Calculated properties

According to DD-RSH-CAM, the point defect As_O in t-zirconium(IV) oxide (remark: further charges may be stable) has a (+/-) transition level above the valence band of 4.24 eV and a (+/-) transition level below the conduction band of 2.42 eV.
At the PET-OMAD-S (machine-learned potential) level, Sr₂MgAlIn₂ [No. 8] shows a lowest optical-branch frequency at the BZ center (negative for an imaginary mode) of 50.00 cm-1.
According to r2SCAN+rVV10, a R3̄m Ca₂Pt₃O₈(0001)/R3̄m RbNdO₂(0001) junction has a W_sep of 0.486 J m⁻², a shortest interfacial contact distance of 2.84 Å and an interface dipole barrier of 1.81 eV.
At the r²SCAN level, As on Si's site next to a vacancy of Si in zinc-blende SiGe [F-43m] (an ordered alloy) (remark: As_Si–v_Si(0) can rearrange into a lower defect) shows a pair binding energy (As_Si⁺ + Va_Si⁻ -> (As_Si–Va_Si)⁰, positive means attraction) of 0.40 eV.